Calculated properties

Formula, Space group, Functional, Result
AgFe2I6Cl2, #147, r²SCAN+U+rVV10, calculated electronic band gap E_g with SOC included 0.00 eV
Mg3Ag2Al7, R-3m, r²SCAN, ω_p 5.96 eV; rms band velocity at the Fermi level 8.99 ×10⁵ m/s; ρ_0 × λ 13.3 ×10⁻¹⁶ Ω m²; plasma frequency along the direction where it is lowest 3.74 eV; maximum plasma frequency 6.80 eV; ρ_0λ along the best axis 10.5 ×10⁻¹⁶ Ω m²